First-principles data

Within r2SCAN+U+rVV10, Br6CsMn2 in C2/m is found to have a site moments (Mn) of 4.32 μB. PaS4U in I41/amd was studied in r2SCAN meta-GGA, where its site moments (Pa) equals 0.47 μB, its site moments (U) equals 2.36 μB and its site moments (S) equals -0.05 μB.